La3Zn2 (space group Immm) by HSE06 → unit cell volume (Z = 2) 290.8 Å³, volume per atom 29.08 Å³
LaZnGa3 (space group I-4m2) by PBEsol → cell volume 194.4 Å³, number of formula units Z 2, volume per atom 19.44 Å³